Simulation summary

## hexagonal TaNbCP (space group P-6m2)
LDA results
remark: doubtful: it includes the strain energy of another functional's geometry
ΔH_mix relative to TaNbC2 (P-6m2) and TaNbP2 (P-6m2): 356.4 meV per atom